We ran DFT-r2SCAN on Bi2FeHf4 (#140) and found that its electrons per atom (filled shells, Hf 5d) is 3.1, its band centre from the Fermi level (filled shells, Hf 5d) is -2.21 eV, its electrons per atom (filled shells, Fe 3d) is 6.7, its band centre from the Fermi level (filled shells, Fe 3d) is -2.66 eV, its electrons per atom (filled shells, Bi 6s) is 1.7 and its band centre from the Fermi level (filled shells, Bi 6s) is -11.53 eV.

When As2Cd2CsK (#99) is calculated with r2SCAN+rVV10, the electrons per atom (filled shells, As 4s) is 1.8, the band centre from the valence band top (filled shells, As 4s) is -10.23 eV, the electrons per atom (filled shells, As 4p) is 4.7 and the band centre from the valence band top (filled shells, As 4p) is -1.93 eV.

We ran r2SCAN+rVV10 on Cd2Sb2Yb (#164) and found that its electrons per atom (filled shells, Yb 5d) is 1.8, its electrons per atom (filled shells, Yb 4f) is 13.9, its band centre from the Fermi level (filled shells, Yb 4f) is -0.29 eV, its electrons per atom (filled shells, Cd 4d) is 10, its band centre from the Fermi level (filled shells, Cd 4d) is -9.88 eV and its electrons per atom (filled shells, Sb 5s) is 1.6.

When Cm5O4(SeO3)2Cl3 (C2/m) is calculated with DFT-r2SCAN, the electrons per atom (filled shells, Cl 3p) is 5.5, the band centre from the valence band top (filled shells, Cl 3p) is -2.37 eV, the electrons per atom (filled shells, O 2p) is 4.8 and the band centre from the valence band top (filled shells, O 2p) is -3.40 eV.

When zinc fluoborate (#15) is calculated with r2SCAN+rVV10, the electrons per atom (filled shells, Zn 3d) is 10, the band centre from the valence band top (filled shells, Zn 3d) is -2.71 eV, the electrons per atom (filled shells, B 2p) is 0.8, the band centre from the valence band top (filled shells, B 2p) is -4.62 eV, the electrons per atom (filled shells, F 2p) is 5.5 and the band centre from the valence band top (filled shells, F 2p) is -2.45 eV.

We ran DFT-r2SCAN on rubidium molybdenyl iodate (#33) and found that its electrons per atom (filled shells, O 2p) is 4.8 and its band centre from the valence band top (filled shells, O 2p) is -2.22 eV.

When GaMnMo (#107) is calculated with DFT-r2SCAN, the electrons per atom (filled shells, Ga 4p) is 2.4 and the band centre from the Fermi level (filled shells, Ga 4p) is -3.61 eV.

We ran DFT-r2SCAN on CaPtAu2Ga4 (R-3m) and found that its electrons per atom (filled shells, Ga 4p) is 2.2 and its band centre from the Fermi level (filled shells, Ga 4p) is -3.72 eV.

When NaGaHfBr6 (P-31c) is calculated with r2SCAN+rVV10, the electrons per atom (filled shells, Ga 4s) is 1.9, the band centre from the valence band top (filled shells, Ga 4s) is -3.13 eV, the electrons per atom (filled shells, Ga 4p) is 0.9, the electrons per atom (filled shells, Hf 5d) is 2.5, the electrons per atom (filled shells, Br 4p) is 5.4 and the band centre from the valence band top (filled shells, Br 4p) is -2.52 eV.

We ran DFT-r2SCAN on AcCu2GeSi (#107) and found that its electrons per atom (filled shells, Ac 6d) is 2.4, its band centre from the Fermi level (filled shells, Ac 6d) is -3.18 eV, its electrons per atom (filled shells, Ac 5f) is 0.5, its band centre from the Fermi level (filled shells, Ac 5f) is -3.51 eV, its electrons per atom (filled shells, Cu 3d) is 9.7 and its band centre from the Fermi level (filled shells, Cu 3d) is -3.36 eV.

We ran DFT-r2SCAN on N3Zr4 (#12) and found that its electrons per atom (filled shells, Zr 4d) is 2.6, its band centre from the Fermi level (filled shells, Zr 4d) is -3.07 eV, its electrons per atom (filled shells, N 2p) is 4.1 and its band centre from the Fermi level (filled shells, N 2p) is -5.00 eV.

When In2NpO8Sb (#65) is calculated with DFT-r2SCAN, the electrons per atom (filled shells, O 2p) is 4.8 and the band centre from the valence band top (filled shells, O 2p) is -3.33 eV.